Calculated properties

Calculations on SnSi$_{4}$Ge$_{5}$ (#82) with PBEsol yield a unit cell volume of 452.5 Å³ and a number of formula units Z of 2.

Calculations on Cd$_{2}$Zn$_{5}$O$_{7}$ (#160) with MACE-MPA-0 (machine-learned potential) yield a unit cell volume (hexagonal axes, 42 atoms) of 571.8 Å³.

Calculations on K$_{2}$Li$_{2}$NpO$_{4}$ (#12) with r2SCAN+U yield a unit cell volume (18 atoms) of 258.8 Å³ and a volume per atom of 14.38 Å³.

Calculations on Sr$_{2}$Sb$_{2}$O$_{2}$S$_{3}$ (#2) with r2SCAN yield a unit cell volume of 406.1 Å³, a number of formula units Z of 2 and a volume per atom of 22.56 Å³.

Calculations on ScAlTa2O8 (Cmmm) with r2SCAN yield a unit cell volume of 265.6 Å³ and a number of atoms in the cell of 24.

Calculations on In7GaN5As3 (P3m1) with r2SCAN yield a unit cell volume (Z = 1) of 307.6 Å³ and a volume per atom of 19.22 Å³.

With r2SCAN, we obtain for KLaHfTiO$_{6}$ (#216) a unit cell volume (40 atoms) of 511.4 Å³.

Calculations on Cu$_{3}$GeO$_{4}$ (#121) with r2SCAN+U yield a unit cell volume (16 atoms) of 188.0 Å³ and a volume per atom of 11.75 Å³.